First-principles data

the study of adsorption in BEEF-vdW (on RPBE's structures) run on Pt2GaGe (P21), (100) surface finished: spread of the adsorption energy of O over BEEF-vdW's ensemble = 0.24 eV, spread of the adsorption energy of CO over BEEF-vdW's ensemble = 0.43 eV, spread of the adsorption energy of O less that of CO over BEEF-vdW's ensemble = 0.65 eV
the study of adsorption in BEEF-vdW (on RPBE's structures) run on orthorhombic Pt3Ge2 (Cmcm), (110) surface finished: spread of the adsorption energy of O over BEEF-vdW's ensemble = 0.32 eV, spread of the adsorption energy of CO over BEEF-vdW's ensemble = 0.11 eV, spread of the adsorption energy of O less that of CO over BEEF-vdW's ensemble = 0.36 eV